Calculated properties

Q: What does hybrid DFT (HSE06) give for LiRbO (Pnma)?
A: The E_f is -1.38 eV per atom.